Calculated properties

formula, space group, system, functional, remark, result
calcium scandium titanium oxide CaSc₂TiO₆, #146, electrons, HSE06+SOC, "The electrons are so heavy that they may hop rather than move in bands, which the calculation assumes", Seebeck coefficient at room temperature and a carrier concentration of 1e+18 cm⁻³ -845 μV/K; Seebeck coefficient at room temperature and a carrier concentration of 1e+19 cm⁻³ -647 μV/K; Seebeck coefficient at room temperature and a carrier concentration of 1e+20 cm⁻³ -448 μV/K; Seebeck coefficient at room temperature and a carrier concentration of 1e+21 cm⁻³ -252 μV/K
gamma-trizinc diphosphate, -, electrons, r2SCAN+SOC, -, Seebeck coefficient at room temperature and a carrier concentration of 1e+18 cm⁻³ -389 μV/K; Seebeck coefficient at room temperature and a carrier concentration of 1e+19 cm⁻³ -200 μV/K; Seebeck coefficient at room temperature and a carrier concentration of 1e+20 cm⁻³ -61 μV/K
zircon-type terbium orthoarsenate, -, holes, r2SCAN+SOC, -, Seebeck coefficient at room temperature and a carrier concentration of 1e+18 cm⁻³ 756 μV/K; Seebeck coefficient at room temperature and a carrier concentration of 1e+19 cm⁻³ 558 μV/K; Seebeck coefficient at room temperature and a carrier concentration of 1e+20 cm⁻³ 363 μV/K; Seebeck coefficient at room temperature and a carrier concentration of 1e+21 cm⁻³ 182 μV/K
MgCd2S3, Imm2, holes, HSE06+SOC, -, Seebeck coefficient at room temperature and a carrier concentration of 1e+18 cm⁻³ 558 μV/K; Seebeck coefficient at room temperature and a carrier concentration of 1e+19 cm⁻³ 364 μV/K; Seebeck coefficient at room temperature and a carrier concentration of 1e+20 cm⁻³ 196 μV/K; Seebeck coefficient at room temperature and a carrier concentration of 1e+21 cm⁻³ 82 μV/K
Ba₂GeSe₄, #11, holes, r2SCAN+SOC, -, Seebeck coefficient at room temperature and a carrier concentration of 1e+18 cm⁻³ 505 μV/K; Seebeck coefficient at room temperature and a carrier concentration of 1e+19 cm⁻³ 311 μV/K; Seebeck coefficient at room temperature and a carrier concentration of 1e+20 cm⁻³ 140 μV/K; Seebeck coefficient at room temperature and a carrier concentration of 1e+21 cm⁻³ 31 μV/K
stillwellite-type lead borophosphate, -, electrons, HSE06+SOC, -, Seebeck coefficient at room temperature and a carrier concentration of 1e+18 cm⁻³ -628 μV/K; Seebeck coefficient at room temperature and a carrier concentration of 1e+19 cm⁻³ -430 μV/K; Seebeck coefficient at room temperature and a carrier concentration of 1e+20 cm⁻³ -235 μV/K; Seebeck coefficient at room temperature and a carrier concentration of 1e+21 cm⁻³ -71 μV/K
Ag₂CdGeTe₄, #82, electrons, HSE06+SOC, -, Seebeck coefficient at room temperature and a carrier concentration of 1e+18 cm⁻³ -193 μV/K; Seebeck coefficient at room temperature and a carrier concentration of 1e+19 cm⁻³ -104 μV/K; Seebeck coefficient at room temperature and a carrier concentration of 1e+20 cm⁻³ -68 μV/K
cubic rubidium hexafluorotitanate(IV), -, electrons, HSE06+SOC, "The electrons are so heavy that they may hop rather than move in bands, which the calculation assumes", Seebeck coefficient at room temperature and a carrier concentration of 1e+18 cm⁻³ -863 μV/K; Seebeck coefficient at room temperature and a carrier concentration of 1e+19 cm⁻³ -664 μV/K; Seebeck coefficient at room temperature and a carrier concentration of 1e+20 cm⁻³ -466 μV/K; Seebeck coefficient at room temperature and a carrier concentration of 1e+21 cm⁻³ -267 μV/K
barium yttrium oxide Ba₃Y₄O₉, #155, holes, r2SCAN+SOC, -, Seebeck coefficient at room temperature and a carrier concentration of 1e+18 cm⁻³ 706 μV/K; Seebeck coefficient at room temperature and a carrier concentration of 1e+19 cm⁻³ 508 μV/K; Seebeck coefficient at room temperature and a carrier concentration of 1e+20 cm⁻³ 318 μV/K; Seebeck coefficient at room temperature and a carrier concentration of 1e+21 cm⁻³ 154 μV/K
SnP₂Se₃S₃, #146, holes, r2SCAN+SOC, "The undoped crystal's own electrons and holes change the coefficient by 10 μV/K or more up to 10¹⁸ per cm³ at 900 K, and the second set's often at heavier doping and lower temperature too. Those values hang on the gap, and on giving electrons and holes the same relaxation time. r2SCAN usually makes a gap too narrow. HSE06 gives these bands a gap of 1.51 eV", Seebeck coefficient at room temperature and a carrier concentration of 1e+18 cm⁻³ 624 μV/K; Seebeck coefficient at room temperature and a carrier concentration of 1e+19 cm⁻³ 426 μV/K; Seebeck coefficient at room temperature and a carrier concentration of 1e+20 cm⁻³ 230 μV/K; Seebeck coefficient at room temperature and a carrier concentration of 1e+21 cm⁻³ 63 μV/K
Li₃VO₄·6H₂O, #146, holes, HSE06+SOC, "The holes are so heavy that they may hop rather than move in bands, which the calculation assumes", Seebeck coefficient at room temperature and a carrier concentration of 1e+18 cm⁻³ 833 μV/K; Seebeck coefficient at room temperature and a carrier concentration of 1e+19 cm⁻³ 635 μV/K; Seebeck coefficient at room temperature and a carrier concentration of 1e+20 cm⁻³ 436 μV/K; Seebeck coefficient at room temperature and a carrier concentration of 1e+21 cm⁻³ 238 μV/K
calcium tin sulfide CaSn₂S₃, #139, holes, HSE06+SOC, -, Seebeck coefficient at room temperature and a carrier concentration of 1e+18 cm⁻³ 379 μV/K; Seebeck coefficient at room temperature and a carrier concentration of 1e+19 cm⁻³ 193 μV/K; Seebeck coefficient at room temperature and a carrier concentration of 1e+20 cm⁻³ 62 μV/K
CdIn₄As₄S, #160, electrons, r2SCAN+SOC, "The undoped crystal's own electrons and holes change the coefficient by 10 μV/K or more up to 10¹⁸ per cm³ at 600 K and up to 10¹⁸ at 900 K, and the second set's often at heavier doping and lower temperature too. Those values hang on the gap, and on giving electrons and holes the same relaxation time. r2SCAN usually makes a gap too narrow. HSE06 gives these bands a gap of 0.39 eV", Seebeck coefficient at room temperature and a carrier concentration of 1e+18 cm⁻³ -95 μV/K; Seebeck coefficient at room temperature and a carrier concentration of 1e+19 cm⁻³ -37 μV/K
potassium strontium beryllium fluoride K₂SrBe₂F₈, #166, electrons, r2SCAN+SOC, -, Seebeck coefficient at room temperature and a carrier concentration of 1e+18 cm⁻³ -421 μV/K; Seebeck coefficient at room temperature and a carrier concentration of 1e+19 cm⁻³ -229 μV/K; Seebeck coefficient at room temperature and a carrier concentration of 1e+20 cm⁻³ -77 μV/K
barium dysprosium palladium oxide BaDy₂PdO₅, #127, electrons, r2SCAN+SOC, -, Seebeck coefficient at room temperature and a carrier concentration of 1e+18 cm⁻³ -744 μV/K; Seebeck coefficient at room temperature and a carrier concentration of 1e+19 cm⁻³ -546 μV/K; Seebeck coefficient at room temperature and a carrier concentration of 1e+20 cm⁻³ -348 μV/K; Seebeck coefficient at room temperature and a carrier concentration of 1e+21 cm⁻³ -155 μV/K
Ge₂ON₂, #36, holes, HSE06+SOC, -, Seebeck coefficient at room temperature and a carrier concentration of 1e+18 cm⁻³ 637 μV/K; Seebeck coefficient at room temperature and a carrier concentration of 1e+19 cm⁻³ 440 μV/K; Seebeck coefficient at room temperature and a carrier concentration of 1e+20 cm⁻³ 251 μV/K; Seebeck coefficient at room temperature and a carrier concentration of 1e+21 cm⁻³ 105 μV/K
NaCa2Si3O8(OH), P-1, holes, HSE06+SOC, "The holes are so heavy that they may hop rather than move in bands, which the calculation assumes", Seebeck coefficient at room temperature and a carrier concentration of 1e+18 cm⁻³ 783 μV/K; Seebeck coefficient at room temperature and a carrier concentration of 1e+19 cm⁻³ 584 μV/K; Seebeck coefficient at room temperature and a carrier concentration of 1e+20 cm⁻³ 386 μV/K; Seebeck coefficient at room temperature and a carrier concentration of 1e+21 cm⁻³ 188 μV/K
P₂S₇, #2, electrons, HSE06+SOC, -, Seebeck coefficient at room temperature and a carrier concentration of 1e+18 cm⁻³ -582 μV/K; Seebeck coefficient at room temperature and a carrier concentration of 1e+19 cm⁻³ -384 μV/K; Seebeck coefficient at room temperature and a carrier concentration of 1e+20 cm⁻³ -190 μV/K; Seebeck coefficient at room temperature and a carrier concentration of 1e+21 cm⁻³ -53 μV/K